First-principles data

## Ga₂SiSe in I-42d, vacancy on the silicon sublattice
r2SCAN with HSE06 band edges results
remark: further charges may be stable
transition level above valence band (-1/-2): 0.73 eV
transition level below conduction band (-1/-2): 1.03 eV

## a-Al₅₀N₅₀, interstitial carbon, mean over sites
HSE06 hybrid DFT results
remark: this method failed its lab check in oxides; a learned potential made the glass
transition level above valence band (0/-3): 2.85 eV
transition level below conduction band (0/-3): 0.66 eV

## α-AlF3 in R-3c, interstitial Ta
HSE06 hybrid DFT results
transition level above valence band (+1/0): 8.19 eV
transition level below conduction band (+1/0): 2.33 eV
transition level above valence band (0/-1): 9.13 eV
transition level below conduction band (0/-1): 1.39 eV
transition level above valence band (-1/-2): 9.35 eV
transition level below conduction band (-1/-2): 1.17 eV

## HfO2 in Pca21, La on Hf's site
HSE06 hybrid DFT results
transition level above valence band (+1/0): 0.41 eV
transition level below conduction band (+1/0): 5.67 eV
transition level above valence band (0/-1): 0.72 eV
transition level below conduction band (0/-1): 5.36 eV

## InBiS₃ in Pnma, sulfur self-interstitial
r2SCAN+rVV10 with HSE06 band edges results
remark: further charges may be stable
transition level above valence band (+4/+2): 0.53 eV
transition level below conduction band (+4/+2): 1.64 eV
transition level above valence band (+2/0): 0.93 eV
transition level below conduction band (+2/0): 1.24 eV

## BaGeSiS₄ in P2₁/m, silicon-on-germanium antisite
HSE06 hybrid DFT results
remark: further charges may be stable
transition level above valence band (+2/0): 1.19 eV
transition level below conduction band (+2/0): 2.21 eV

## GaCuSr₂O₃S in P4/nmm, silicon incorporated on the gallium sublattice
r2SCAN with HSE06 band edges results
transition level above valence band (+1/0): 2.04 eV
transition level below conduction band (+1/0): 0.02 eV

## quartz (SiO₂) in P3₂21, hafnium incorporated on the silicon sublattice
r2SCAN with HSE06 band edges results
transition level above valence band (0/-2): 7.22 eV
transition level below conduction band (0/-2): 0.55 eV